DFT results

We ran r2SCAN on MgZrRhAl in #216 and found that its nearest-neighbour bond length d(Mg–Al) is 2.78 Å, its nearest-neighbour bond length d(Mg–Zr) is 2.78 Å and its nearest-neighbour bond length d(Zr–Rh) is 2.78 Å. We ran HSE06 on a Li-for-Ga substitution (LiGa) in wurtzite GaN in #186 and found that its 300 K emission peak width (FWHM) for capture of a CBM electron by the -1 charge state is 0.50 eV.